Computed values

Within WC, Hg2S (Pn-3m) (remark: doubtful) is found to have a density of states within about 0.2 eV of the Fermi level of 0.772 states/eV per atom. KZnScSe3 (Cmcm) was studied in r²SCAN+rVV10, where its formation energy equals -1.53 eV/atom. Within r2SCAN, Pd2CuIn (P-6m2) is found to have a resistivity times mean free path, ρλ (in the basal plane) of 10.78 10⁻¹⁶ Ω m² and a resistivity times mean free path, ρλ (along c) of 12.97 10⁻¹⁶ Ω m². Within r2SCAN, TiMo2B6 (R-3m) is found to have a density of 6.48 g/cm³, an energy above competing phases of 88 meV/atom, a cohesive energy of 6.46 eV/atom and a states at Fermi level of 0.43 per eV per atom.